Calculated properties

the Y-Pd-In compound Y$_3$Pd$_4$In$_7$ (#12) was studied in r2SCAN, where its mean atoms-in-molecules (AIM) charge on Y equals 1.71 e, its mean atoms-in-molecules (AIM) charge on Pd equals -1.21 e and its mean atoms-in-molecules (AIM) charge on In equals -0.04 e.
Within r²SCAN and r²SCAN+rVV10, Al$_2$ZnTe$_2$Se$_2$ (#1) (remark: signs depend on the cell's orientation) is found to have a linear electro-optic coefficient r$_{52}$ of -2.66 pm/V, a linear electro-optic coefficient r$_{41}$ of -2.65 pm/V, a linear electro-optic coefficient r$_{63}$ of -2.51 pm/V, a linear electro-optic coefficient r$_{22}$ of -0.59 pm/V, a linear electro-optic coefficient r$_{43}$ of -0.53 pm/V and a linear electro-optic coefficient r$_{53}$ of -0.52 pm/V.